Simulation summary

- Cd$_{3}$BeTe$_{4}$ (No. 215): r2SCAN+rVV10 C$_{V}$,m at 50 K 92.0 J/(mol K), C$_{V}$,m at 100 K 145.6 J/(mol K), C$_{V}$,m at 200 K 178.4 J/(mol K), C$_{V}$,m at 298 K 188.8 J/(mol K), C$_{V}$,m at 600 K 196.8 J/(mol K), C$_{V}$,m at 1000 K 198.4 J/(mol K)
- KNaSi$_{2}$O$_{5}$ (No. 14): r2SCAN C$_{V}$,m at 50 K 29.7 J/(mol K), C$_{V}$,m at 100 K 72.0 J/(mol K), C$_{V}$,m at 200 K 124.2 J/(mol K), C$_{V}$,m at 298 K 154.8 J/(mol K), C$_{V}$,m at 600 K 197.1 J/(mol K), C$_{V}$,m at 1000 K 213.3 J/(mol K)
- alpha-GaGeTe: r2SCAN+rVV10 C$_{V}$,m at 50 K 27.3 J/(mol K), C$_{V}$,m at 100 K 49.8 J/(mol K), C$_{V}$,m at 200 K 66.3 J/(mol K), C$_{V}$,m at 298 K 70.8 J/(mol K), C$_{V}$,m at 600 K 73.8 J/(mol K), C$_{V}$,m at 1000 K 74.4 J/(mol K)
- CuInGeSe$_{4}$ (No. 82): r2SCAN+rVV10 C$_{V}$,m at 50 K 65.1 J/(mol K), C$_{V}$,m at 100 K 119.0 J/(mol K), C$_{V}$,m at 200 K 156.1 J/(mol K), C$_{V}$,m at 298 K 165.9 J/(mol K), C$_{V}$,m at 600 K 172.2 J/(mol K), C$_{V}$,m at 1000 K 173.6 J/(mol K)
- α-TiNBr: r2SCAN+rVV10 C$_{V}$,m at 50 K 14.4 J/(mol K), C$_{V}$,m at 100 K 30.6 J/(mol K), C$_{V}$,m at 200 K 50.1 J/(mol K), C$_{V}$,m at 298 K 60.0 J/(mol K), C$_{V}$,m at 600 K 70.2 J/(mol K), C$_{V}$,m at 1000 K 73.2 J/(mol K)
- Na$_{2}$Ba$_{2}$UO$_{2}$S$_{4}$ (No. 2): r2SCAN C$_{V}$,m at 50 K 82 J/(mol K), C$_{V}$,m at 100 K 164 J/(mol K), C$_{V}$,m at 200 K 228 J/(mol K), C$_{V}$,m at 298 K 249 J/(mol K), C$_{V}$,m at 600 K 267 J/(mol K), C$_{V}$,m at 1000 K 272 J/(mol K)
- AgNiF3 (Cmcm): r2SCAN+U C$_{V}$,m at 50 K 27.0 J/(mol K), C$_{V}$,m at 100 K 60.0 J/(mol K), C$_{V}$,m at 200 K 96.5 J/(mol K), C$_{V}$,m at 298 K 110.0 J/(mol K), C$_{V}$,m at 600 K 120.5 J/(mol K), C$_{V}$,m at 1000 K 123.0 J/(mol K)
- Tl$_{2}$TiO$_{3}$ (No. 62): r2SCAN C$_{V}$,m at 50 K 49.2 J/(mol K), C$_{V}$,m at 100 K 76.2 J/(mol K), C$_{V}$,m at 200 K 108.6 J/(mol K), C$_{V}$,m at 298 K 124.8 J/(mol K), C$_{V}$,m at 600 K 141.6 J/(mol K), C$_{V}$,m at 1000 K 146.4 J/(mol K)
- Ca$_{3}$RuO$_{6}$ (No. 14): r2SCAN C$_{V}$,m at 50 K 28 J/(mol K), C$_{V}$,m at 100 K 83 J/(mol K), C$_{V}$,m at 200 K 162 J/(mol K), C$_{V}$,m at 298 K 200 J/(mol K), C$_{V}$,m at 600 K 235 J/(mol K), C$_{V}$,m at 1000 K 244 J/(mol K)
- Bi$_{2}$ZnF$_{12}$ (No. 2): r2SCAN+rVV10 C$_{V}$,m at 50 K 81 J/(mol K), C$_{V}$,m at 100 K 174 J/(mol K), C$_{V}$,m at 200 K 272 J/(mol K), C$_{V}$,m at 298 K 315 J/(mol K), C$_{V}$,m at 600 K 357 J/(mol K), C$_{V}$,m at 1000 K 368 J/(mol K)
- CuScTe$_{2}$ (No. 160): r2SCAN+rVV10 C$_{V}$,m at 50 K 40.0 J/(mol K), C$_{V}$,m at 100 K 72.8 J/(mol K), C$_{V}$,m at 200 K 91.6 J/(mol K), C$_{V}$,m at 298 K 96.0 J/(mol K), C$_{V}$,m at 600 K 98.8 J/(mol K), C$_{V}$,m at 1000 K 99.6 J/(mol K)
- SrAl$_{2}$Sb$_{2}$ (No. 166): r2SCAN+rVV10 C$_{V}$,m at 50 K 44.5 J/(mol K), C$_{V}$,m at 100 K 80.5 J/(mol K), C$_{V}$,m at 200 K 108.0 J/(mol K), C$_{V}$,m at 298 K 116.5 J/(mol K), C$_{V}$,m at 600 K 122.5 J/(mol K), C$_{V}$,m at 1000 K 124.0 J/(mol K)
- As$_{2}$Te$_{3}$O$_{11}$ (No. 2): r2SCAN+rVV10 C$_{V}$,m at 50 K 58 J/(mol K), C$_{V}$,m at 100 K 133 J/(mol K), C$_{V}$,m at 200 K 237 J/(mol K), C$_{V}$,m at 298 K 296 J/(mol K), C$_{V}$,m at 600 K 365 J/(mol K), C$_{V}$,m at 1000 K 386 J/(mol K)
- MgB12C2 (C2/c): r2SCAN C$_{V}$,m at 50 K 3 J/(mol K), C$_{V}$,m at 100 K 20 J/(mol K), C$_{V}$,m at 200 K 84 J/(mol K), C$_{V}$,m at 298 K 160 J/(mol K), C$_{V}$,m at 600 K 291 J/(mol K), C$_{V}$,m at 1000 K 340 J/(mol K)
- CaB$_{2}$C$_{2}$ (No. 140): r2SCAN C$_{V}$,m at 50 K 4.5 J/(mol K), C$_{V}$,m at 100 K 21.0 J/(mol K), C$_{V}$,m at 200 K 47.5 J/(mol K), C$_{V}$,m at 298 K 67.5 J/(mol K), C$_{V}$,m at 600 K 101.0 J/(mol K), C$_{V}$,m at 1000 K 115.0 J/(mol K)
- BaCaSnSb$_{2}$ (No. 36): r2SCAN+rVV10 C$_{V}$,m at 50 K 70.0 J/(mol K), C$_{V}$,m at 100 K 104.0 J/(mol K), C$_{V}$,m at 200 K 119.0 J/(mol K), C$_{V}$,m at 298 K 122.0 J/(mol K), C$_{V}$,m at 600 K 124.0 J/(mol K), C$_{V}$,m at 1000 K 124.5 J/(mol K)